First-principles data

With a learned potential, we obtain for a-GaAsSe (atomic ratio Ga:As:Se = 8:31:61) a density of 4.341 g/cm3, a number of atoms per unit volume of 33.965 atoms/nm³ and a ⟨CN⟩ of 2.516.
With r²SCAN, we obtain for Au2CoSc8 [C2/m, #12] an average spin moment per Co atom including induced moments of 0.96 Bohr magnetons.
Calculations on TbIrGe2 [Immm] with r²SCAN yield a shear modulus of 61.9 GPa, a Young's modulus of 161 GPa, a lateral contraction ratio ν of 0.30, a density of 10.9 g/cm3, a K of 135 GPa and a universal anisotropy index (5G_V/G_R + K_V/K_R − 6) of 0.48.
With r2SCAN+rVV10, we obtain for CdHg3Te4 [Pmn21, #31] a mean force-constant self-term for Hg of 61 N/m, a mean force-constant self-term for Cd of 74 N/m and a mean force-constant self-term for Te of 102 N/m.
Calculations on Si on O's site in α-Al2O3 [R-3c] with r2SCAN with HSE06 band edges (remark: further charges may be stable) yield a transition level ε(0/−) measured from the VBM of 5.63 eV, a transition level ε(0/−) measured down from the CBM of 2.47 eV, a transition level ε(−/2−) measured from the VBM of 6.79 eV and a transition level ε(−/2−) measured down from the CBM of 1.30 eV.
With r²SCAN, we obtain for AlGaN4Sc2 [P4/mmm, #123] an E_f of -1.38 eV per atom.
Calculations on a nanosheet of S7SeTa2W2 [Cm, #8] (2L) with rVV10 yield a density of electronic states g(E) within roughly 0.2 eV on either side of the Fermi level of 0.338 states/eV per atom.
Calculations on F6Rb2Rh [P-3m1, #164] with r2SCAN+D3(BJ) yield a largest atomic spin magnetic moment of 0.651 Bohr magnetons.